{"formula": "Rb2TiBr5", "sg": "Pmmm", "xc": "r²SCAN+U+rVV10", "electron mass (along a) [m_e]": 4.9, "electron mass (along b) [m_e]": 18}
{"formula": "CaMg6NiO8", "sg": "P4/mmm", "xc": "r²SCAN+U", "electron mass (in the ab plane) [m_e]": 2.1}
{"formula": "NH4MnBr3", "sg": "P63", "xc": "r²SCAN+U+rVV10", "electron mass (in the ab plane) [m_e]": 0.78, "electron mass (along c) [m_e]": 1.5}
{"formula": "C28H30N4O14S2", "sg": "P-1", "xc": "r²SCAN+rVV10", "electron mass (at 2° from [110]) [m_e]": 5.7, "electron mass (at 9° from the normal to the ab plane) [m_e]": 46}
{"formula": "ordered Sr0.5Ca0.5S", "sg": "P4/mmm", "xc": "r²SCAN+rVV10", "electron mass (in the ab plane) [m_e]": 0.42, "electron mass (along c) [m_e]": 0.43}
{"formula": "SrAu2O4", "sg": "I41/a", "xc": "r²SCAN", "electron mass (in the ab plane) [m_e]": 2.3, "electron mass (along c) [m_e]": 5.4}
{"formula": "Rb4VSe4", "sg": "P42/nmc", "xc": "r²SCAN+rVV10", "electron mass (in the ab plane) [m_e]": 5.8, "electron mass (along c) [m_e]": 25}
{"formula": "ScHS", "sg": "P-6m2", "xc": "r²SCAN", "electron mass (in the ab plane) [m_e]": 0.66, "electron mass (along c) [m_e]": 2.8}
{"formula": "HgSb4S8", "sg": "C2/c", "xc": "r²SCAN+rVV10", "electron mass (along b) [m_e]": 0.26, "electron mass (at 6° from [101]) [m_e]": 0.43, "electron mass (at 20° from a) [m_e]": 1.2}
{"formula": "IrWSe4", "sg": "Cm", "xc": "r²SCAN+rVV10", "electron mass (along c) [m_e]": 1.3, "electron mass (along b) [m_e]": 1.8, "electron mass (normal to the bc plane) [m_e]": 5.9}
{"formula": "ordered HgI0.5Br1.5", "sg": "Pmm2", "xc": "r²SCAN+rVV10", "electron mass (along b) [m_e]": 0.22, "electron mass (along a) [m_e]": 0.25, "electron mass (along c) [m_e]": 0.29}
{"formula": "RbLiCd3O4", "sg": "Cm", "xc": "r²SCAN", "electron mass (at 8° from the normal to the bc plane) [m_e]": 0.26, "electron mass (along b) [m_e]": 0.28, "electron mass (at 8° from c) [m_e]": 0.31}